zinc selenite (space group Pnma, No. 62), sulfur incorporated on the oxygen sublattice, position 8d, fractional coordinates 0.19, 0.08, 0.37, growth limit with the lowest E_form for this defect | r²SCAN with HSE06 band edges (remark: further charges may be stable) | midgap formation energy: 4.09 eV
ScAl₃C₃ (space group P6₃/mmc, No. 194), self-trapped hole (STH) | r²SCAN (remark: no self-trapped carrier was found) | stabilisation energy of the self-trapped state: 0.00 eV
MgHfRh4Zn2 (space group P4/mmm) | r²SCAN (remark: metallic, and in good metals electrons carry most of the heat) | carrier thermal conductivity LσT at room temperature calculated with PBEsol: 80 W/m·K | B/G: 2.24 | longitudinal wave velocity: 5.15 km s⁻¹ | shear wave velocity: 2.72 km s⁻¹ | v_m: 3.04 km s⁻¹ | θ_D: 371 K | κ_ph,min: 0.99 W/m·K
GaAl3O6 (space group P-1), Cl on O's site, site 2i at 0.12 0.83 0.67 | r²SCAN with HSE06 band edges (remark: further charges may be stable) | number of unpaired electrons in the +1 charge state: 0.00 | number of unpaired electrons in the 0 charge state: 1
TlThCl₅ (space group Immm, No. 71) | r²SCAN+rVV10 | average net Bader charge per Tl atom: 0.81 e | average net Bader charge per Th atom: 2.62 e | average net Bader charge per Cl atom: -0.69 e
RbHoS₂ (101̄4) with a Ti₅Si₃ (101̄0) overlayer | r²SCAN+rVV10 with HSE06 band edges (remark: this method failed a lab check: a barrier's change between two metals on one substrate; 4f levels left out) | n-type Schottky barrier: 0.278 eV | p-type Schottky barrier: 2.88 eV
W₃Mo₅ (space group Pmm2, No. 25) | r²SCAN | DOS(E_F): 0.51 per eV per atom
Ca₂LuAu₇P₃ (space group I4̄m2, No. 119) | HSE06 | atomic volume: 20.0 A^3/atom
Rb2AgO(NO3) (space group Pca21) | HSE06 | calculated smallest direct band-gap energy E_g,dir: 2.19 eV
AuIn2 (space group Fm-3m) | PBEsol+SOC | DOS near E_F (about ±0.4 eV): 0.346 states/eV per atom
SrSn (001)/Ti₃AlN (111), fit 3 | r²SCAN+rVV10 | work of separation W_sep: 1.87 J/m² | shortest film–substrate distance: 2.72 Å | contact potential difference Φ(SrSn) − Φ(Ti₃AlN): -1.26 eV
CaAuBi2 (space group P4/nmm) | r²SCAN+rVV10 | average net Bader charge per Ca atom: 1.38 e | average net Bader charge per Au atom: -0.76 e | average net Bader charge per Bi atom: -0.31 e
TaPt₂Se₃ (space group P2₁/m, No. 11) | r²SCAN+rVV10 | EFG tensor eigenvalue V_zz for Ta: -19.2 ×10²¹ V/m² | EFG asymmetry (Ta): 0.24 | Ta quadrupolar coupling magnitude: 1472 MHz | highest nuclear quadrupole resonance frequency of tantalum: 314 MHz
LiIO3 (space group P42/n) | r²SCAN | conduction-band density-of-states effective mass: 2.7 m_0 | effective DOS N_c (T = 300 K): 1.1e+20 cm⁻³ | energy difference between the first and second conduction bands: 0.00 eV | effective hole mass: 4.3 m_0 | m*_DOS,h: 4.0 m_0 | effective density of states in the valence band at room temperature: 2e+20 cm⁻³
WRhIr₂ (space group Amm2, No. 38) | r²SCAN | average net Bader charge per W atom: 1.28 e | average net Bader charge per Rh atom: -0.25 e | average net Bader charge per Ir atom: -0.51 e
Ag₅ZnAl₂ (space group Pbam, No. 55) | r²SCAN | calculated band gap E_g: 0.00 eV
HfRhAl₂ (space group Cmcm, No. 63) | r²SCAN | nearest-neighbour bond length d(Rh–Al): 2.49 Å | nearest-neighbour bond length d(Hf–Rh): 2.69 Å
GeAs₄Te₇ (space group P3̄m1, No. 164), vacancy on the arsenic sublattice, 2d site at (1/3, 2/3, 0.16) | r²SCAN+rVV10 with HSE06 band edges | charge-state transition level (0/-1) referenced to the VBM: 0.00 eV | charge-state transition level (0/-1) under the CBM: 0.51 eV | charge-state transition level (-1/-2) referenced to the VBM: 0.00 eV | charge-state transition level (-1/-2) under the CBM: 0.51 eV | charge-state transition level (-2/-3) referenced to the VBM: 0.01 eV | charge-state transition level (-2/-3) under the CBM: 0.50 eV
La₃Zn (space group Immm, No. 71) | r²SCAN | average net Bader charge per La atom: 0.49 e | average net Bader charge per Zn atom: -1.46 e
AgZnGaSe₃ (space group C222₁, No. 20) | HSE06 | calculated band gap E_g: 1.63 eV
TiMoZn₆ (space group P4/mmm, No. 123) | r²SCAN | atomic volume: 14.2 A^3/atom
HgC12N6H8Cl2 (space group P-1) | r²SCAN+rVV10 shifted to the HSE06 gap | RI at 589 nm (28° from the c axis): 1.73 | refractive index at 589 nm nearly normal to the ac plane: 1.97 | index of refraction at 589 nm along a principal axis tilted 23° from a: 2.27
wurtzite magnesium telluride | PBEsol | calculated direct band gap: 2.385 eV [measured: band gap = 3.49 eV (β, wurtzite, direct)]
Cu₇GaSi₂ (space group I4/mmm, No. 139) | r²SCAN | T_lum (film thickness 10 nm): 56 % | energy width ΔE of the hyperbolic window: 0.00 eV | avg. Im ε_inter for λ from 800 to 2500 nm: 38
half-Heusler lithium zinc arsenide (space group F4̄3m, No. 216) | r²SCAN with spin–orbit coupling | intrinsic σ/τ at 600 K: 5.5e-05 ×10¹⁸ per Ω m s | intrinsic σ/τ at 900 K: 0.0042 ×10¹⁸ per Ω m s
Cr₂Pd₉Sb (space group P4/mmm, No. 123), neutral vacancy on the palladium sublattice (site 2 of 4), supercell size: 24 atoms, reference: pure elements | HSE06 (remark: doubtful: it includes the strain energy of another functional's geometry) | defect formation enthalpy ΔH_f: 1.46 eV
RbAmO3 (space group Pm-3m) | HSE06 | calculated band gap E_g: 2.40 eV
W₆TeBr₃Cl₇ (space group R32, No. 155) | r²SCAN+rVV10 | bulk modulus: 13 GPa
ThCo2P2 (space group P4/nmm) | r²SCAN | worst-axis ρ_0λ: 135 ×10⁻¹⁶ Ω m²
Ca3Co2Si4O14 (space group Cm) | r²SCAN+U | net magnetic moment μ: 0.00 μ_B/atom
NiRuSi₂ (space group P2₁, No. 4) | r²SCAN | worst-axis ρ_0λ: 223 ×10⁻¹⁶ Ω m²
Ti₂MoSn (space group P4/mmm, No. 123) | PET-OMat-S (machine-learned potential) | enthalpy of formation: -0.31 eV atom⁻¹